DFT results

formula & symmetry & theory & mean imaginary relative permittivity ε″ due to interband transitions in the 800–2500 nm range & volume-normalized absorption cross-section of a small spherical particle in water, averaged over λ = 700–1350 nm [μm² per μm³] & volume-normalized absorption cross-section of a small spherical particle in water, averaged over λ = 400–700 nm [μm² per μm³] \\
\hline
FeTbB & P4/nmm & r2SCAN meta-GGA & 31.0 & 6.3 & 18.1 \\
V$_6$GeC$_3$ & P2$_1$/m & r2SCAN meta-GGA & 43.2 & 4.5 & 14.4 \\